BaMgAsF [P4/nmm, No. 129]
functional: AFQMC on cohesion (against r2SCAN+rVV10)
AFQMC correction to the cohesive energy: -0.26 eV/atom

SrAgP [P6₃/mmc, No. 194]
functional: AFQMC on cohesion (against r2SCAN)
AFQMC correction to the cohesive energy: -0.11 eV/atom

Cu₂GaBS₄ [I4̄, No. 82]
functional: AFQMC on cohesion (against r2SCAN+rVV10)
AFQMC correction to the cohesive energy: -0.16 eV/atom

Li2Cd2O3 [R-3m]
functional: AFQMC on cohesion (against r2SCAN)
AFQMC correction to the cohesive energy: 0.01 eV/atom